1. ErOs₂Si₂ (I4/mmm): r2SCAN Δ_SC (no 4f moments) 0.020 meV, London penetration length excluding 4f moments 48 nm, coherence length ξ neglecting 4f moments 4200 nm, phonon-enhanced Sommerfeld coefficient 8.0 mJ/(K² mol of formula units), D(E_F) including both spins 0.50 per eV per atom, plasma frequency 4.8 eV